Calculations on MgHgTe2 (I-42d) with HSE06 + spin-orbit coupling yield a undoped conductivity over relaxation time (900 K) of 0.00097 ×10¹⁸ per Ω m s.